QSGW run on AgF3 (#15) finished: least direct gap by QSGW = 3.88 eV